{"formula": "Zr3NiC", "sg": "Cmcm", "xc": "r²SCAN", "magnetic moment [μB per formula unit]": 0.00}
{"formula": "MnCo4Al2Cd", "sg": "Pmmm", "xc": "PBEsol+SOC", "remark": "another spin order may be lower", "total spin moment per formula unit [μB]": 4.36}
{"formula": "PbMgF6", "sg": "R3", "xc": "r2SCAN+rVV10", "magnetic moment [μB per formula unit]": 0.00}
{"formula": "MnFeCu3Ni3", "sg": "P-4m2", "xc": "GGA-PBEsol", "remark": "another spin order may be lower", "net magnetic moment [μB per formula unit]": 8.46}
{"formula": "Sc2OsIr", "sg": "Fm-3m", "xc": "r²SCAN", "total spin moment [μB per formula unit]": 0.00}
{"formula": "MnZn3Te4", "sg": "P-42m", "xc": "PBEsol+SOC", "total magnetic moment [μB per formula unit]": 0.00}
{"formula": "Cs2MnO3", "sg": "Imma", "xc": "r2SCAN+U", "total spin moment [μB per formula unit]": 0.00}
{"formula": "Fe3N2", "sg": "Pbcm", "xc": "r²SCAN", "net magnetic moment per formula unit [μB]": 0.00}
{"formula": "Ag2MgSiTe4", "sg": "I-42m", "xc": "r2SCAN+rVV10", "magnetic moment [μB/formula unit]": 0.00}
{"formula": "Hf4Al3C6", "sg": "P63/mmc", "xc": "r²SCAN", "total magnetic moment per formula unit [μB]": 0.00}
{"formula": "Zr3Ti3Pb2B", "sg": "P-62m", "xc": "r²SCAN", "total spin moment [μB per formula unit]": 0.00}
{"formula": "BaSr8In12Se15", "sg": "P31m", "xc": "r2SCAN+rVV10", "net moment [μB/formula unit]": 0.00}
{"formula": "Ni2AuAg3Pd6In3", "sg": "Cm", "xc": "GGA-PBEsol", "remark": "another spin order may be lower", "net moment per formula unit [μB]": 1.63}
{"formula": "ScRh3O6", "sg": "R3", "xc": "r²SCAN", "total magnetic moment [μB/formula unit]": 0.00}
{"formula": "SrGa2Sn4", "sg": "Pm", "xc": "HSE06", "net moment [μB/formula unit]": 0.00}
{"formula": "Y2ReC2", "sg": "Pnma", "xc": "r²SCAN", "magnetic moment [μB per formula unit]": 0.00}
{"formula": "Ta3Al3Bi4", "sg": "Cm", "xc": "r2SCAN+rVV10", "magnetic moment [μB/formula unit]": 0.00}
{"formula": "CuAl", "sg": "P-6m2", "xc": "r²SCAN", "total magnetic moment [μB per formula unit]": 0.00}
{"formula": "Ca5MgMn11BeP12", "sg": "P1", "xc": "r²SCAN", "total magnetic moment per formula unit [μB]": 0.00}
{"formula": "Y6As5", "sg": "C2/m", "xc": "GGA-PBEsol", "magnetic moment per formula unit [μB]": 0.00}
{"formula": "K3NaC24", "sg": "Pmm2", "xc": "r²SCAN", "total magnetic moment [μB/formula unit]": 0.00}
{"formula": "Zr3VFe8", "sg": "R3m", "xc": "r²SCAN", "net magnetic moment [μB per formula unit]": 13.17}
{"formula": "TiSeS2", "sg": "P21/m", "xc": "HSE06", "net magnetic moment [μB per formula unit]": 0.00}
{"formula": "BeFeSiO4", "sg": "R3", "xc": "r2SCAN+U", "magnetic moment [μB per formula unit]": 0.00}
{"formula": "CrSeI", "sg": "F-43m", "xc": "GGA-PBE", "net moment per formula unit [μB]": 3.0}
{"formula": "BeB2C2", "sg": "P-3m1", "xc": "r²SCAN", "total spin moment [μB/formula unit]": 0.00}
{"formula": "AcAl2", "sg": "P6/mmm", "xc": "r²SCAN", "net magnetic moment [μB/formula unit]": 0.00}
{"formula": "KNaInAlF6", "sg": "F-43m", "xc": "r2SCAN+rVV10", "magnetic moment [μB per formula unit]": 0.00}
{"formula": "Ti3VO8", "sg": "C2/m", "xc": "GGA-PBEsol", "remark": "another spin order may be lower", "net moment per formula unit [μB]": 1.00}
{"formula": "BeAlB", "sg": "F-43m", "xc": "r²SCAN", "total spin moment per formula unit [μB]": 0.00}
{"formula": "CsMn3ZnSb3", "sg": "Pma2", "xc": "r²SCAN", "magnetic moment per formula unit [μB]": 0.00}
{"formula": "Ag10Pb3S2F4", "sg": "I4/mmm", "xc": "r²SCAN", "net magnetic moment [μB per formula unit]": 0.00}